Simulation summary

According to HSE06, TlUS3 (space group R-3) has a calculated minimum direct energy gap of 1.35 eV. According to r2SCAN+rVV10, the (100) surface of ZrWTc2 (space group Fm-3m) has an E_surf of 3.4 J m⁻². According to r2SCAN, orthorhombic Mn3Ni4Sb3 (space group #44) has an average volume per atom of 16 Å³ per atom. According to r2SCAN+rVV10, monoclinic FeHO2 (space group #13) has a formation energy from the elements of -1.4 eV per atom. In the lab, FeHO2 (α, goethite, Pnma) shows a formation enthalpy of -133.6 kcal/mol.